| crystal | theory | highest phonon at Γ with LO-TO splitting [cm⁻¹] |
|---|---|---|
| cubic FeNaCs2Cl6 | DFT (PBE) | 266 |